DFT results

r2SCAN gives K2AgGa3F12 [R-3m] a principal EFG component Vzz at the Ga site of -8.84 ×10²¹ V/m², an EFG asymmetry (Ga) of 0.14, an absolute value of the nuclear quadrupole coupling constant of gallium of 36.6 MHz and a highest Ga NQR frequency of 18.3 MHz. r2SCAN predicts that VPd14Zn [P4/mmm] has a principal EFG component Vzz at the V site of -1.43 ×10²¹ V/m², an EFG asymmetry (V) of 0.00, an absolute value of the nuclear quadrupole coupling constant of vanadium of 1.79 MHz, a highest V NQR frequency of 0.384 MHz, a principal EFG component Vzz at the Zn site of -0.18 ×10²¹ V/m² and an EFG asymmetry (Zn) of 0.00. r2SCAN+rVV10 predicts that Fr2RbYBr6 [Fm-3m] has a principal EFG component Vzz at the Fr site of 0.00 ×10²¹ V/m², a principal EFG component Vzz at the Rb site of 0.00 ×10²¹ V/m², a principal EFG component Vzz at the Y site of 0.00 ×10²¹ V/m², a principal EFG component Vzz at the Br site of 5.46 ×10²¹ V/m², an EFG asymmetry (Br) of 0.00 and an absolute value of the nuclear quadrupole coupling constant of bromine of 40.8 MHz. r2SCAN predicts that Ta2IrB2 [Immm] has a principal EFG component Vzz at the Ta site of -4.84 ×10²¹ V/m², an absolute value of the nuclear quadrupole coupling constant of tantalum of 371 MHz, a highest Ta NQR frequency of 78.2 MHz and a principal EFG component Vzz at the B site of -0.34 ×10²¹ V/m². r2SCAN gives ZrGaSi [Cmcm] a principal EFG component Vzz at the Zr site of 0.93 ×10²¹ V/m², an EFG asymmetry (Zr) of 0.10, an absolute value of the nuclear quadrupole coupling constant of zirconium of 3.96 MHz, a highest Zr NQR frequency of 1.19 MHz, a principal EFG component Vzz at the Ga site of -3.31 ×10²¹ V/m² and an EFG asymmetry (Ga) of 0.22. r2SCAN gives Li2PaTi2S6 [C2/m] a principal EFG component Vzz at the Li site of 0.02 ×10²¹ V/m², a principal EFG component Vzz at the Ti site of 0.83 ×10²¹ V/m², an EFG asymmetry (Ti) of 0.36, an absolute value of the nuclear quadrupole coupling constant of titanium of 4.97 MHz and a highest Ti NQR frequency of 1.05 MHz. r2SCAN gives Ca2Au2Sn [P4/mbm] a principal EFG component Vzz at the Ca site of 1.85 ×10²¹ V/m², an EFG asymmetry (Ca) of 0.11, an absolute value of the nuclear quadrupole coupling constant of calcium of 1.82 MHz, a highest Ca NQR frequency of 0.390 MHz, a principal EFG component Vzz at the Sn site of 5.91 ×10²¹ V/m² and an EFG asymmetry (Sn) of 0.00. r2SCAN gives CuMgF5 [P2_1/c] a principal EFG component Vzz at the Cu site of 5.09 ×10²¹ V/m², an EFG asymmetry (Cu) of 0.18, an absolute value of the nuclear quadrupole coupling constant of copper of 27.1 MHz, a highest Cu NQR frequency of 13.6 MHz, a principal EFG component Vzz at the Mg site of -2.05 ×10²¹ V/m² and an EFG asymmetry (Mg) of 0.64. r2SCAN gives LaRuIn [C2/m] a principal EFG component Vzz at the La site of 23.9 ×10²¹ V/m², an EFG asymmetry (La) of 0.06, an absolute value of the nuclear quadrupole coupling constant of lanthanum of 119 MHz, a highest La NQR frequency of 25.5 MHz, a principal EFG component Vzz at the Ru site of 16.6 ×10²¹ V/m² and an EFG asymmetry (Ru) of 0.69. r2SCAN+U gives 2H-AgNiO2 [P63/mmc] a principal EFG component Vzz at the Ag site of -17.1 ×10²¹ V/m², an EFG asymmetry (Ag) of 0.00, a principal EFG component Vzz at the Ni site of 0.06 ×10²¹ V/m², an EFG asymmetry (Ni) of 0.00, an absolute value of the nuclear quadrupole coupling constant of nickel of 0.241 MHz and a highest Ni NQR frequency of 0.120 MHz. r2SCAN+rVV10 gives NiPS3 [C2/m] a principal EFG component Vzz at the Ni site of 0.43 ×10²¹ V/m², an EFG asymmetry (Ni) of 1, an absolute value of the nuclear quadrupole coupling constant of nickel of 1.70 MHz, a highest Ni NQR frequency of 0.980 MHz, a principal EFG component Vzz at the P site of -1.33 ×10²¹ V/m² and an EFG asymmetry (P) of 0.12. r2SCAN predicts that BaPd4B [P6/mmm] has a principal EFG component Vzz at the B site of -0.65 ×10²¹ V/m², an EFG asymmetry (B) of 0.00, an absolute value of the nuclear quadrupole coupling constant of boron of 0.634 MHz and a highest B NQR frequency of 0.317 MHz. r2SCAN gives YRh5 [P6/mmm] a principal EFG component Vzz at the Y site of 7.34 ×10²¹ V/m² and an EFG asymmetry (Y) of 0.00. r2SCAN predicts that Ni4As3Se5 [R3] has a principal EFG component Vzz at the As site of 19.5 ×10²¹ V/m², an EFG asymmetry (As) of 0.12, an absolute value of the nuclear quadrupole coupling constant of arsenic of 146 MHz and a highest As NQR frequency of 73.4 MHz. r2SCAN predicts that MgAgZn [Imma] has a principal EFG component Vzz at the Mg site of 0.28 ×10²¹ V/m², an EFG asymmetry (Mg) of 0.52, an absolute value of the nuclear quadrupole coupling constant of magnesium of 1.36 MHz, a highest Mg NQR frequency of 0.389 MHz, a principal EFG component Vzz at the Ag site of -6.86 ×10²¹ V/m² and an EFG asymmetry (Ag) of 0.13. r2SCAN+U predicts that LiCo(SO4)(OH) [P2_1/c] has a principal EFG component Vzz at the S site of 1.17 ×10²¹ V/m², an EFG asymmetry (S) of 0.67, an absolute value of the nuclear quadrupole coupling constant of sulfur of 1.97 MHz and a highest S NQR frequency of 1.06 MHz.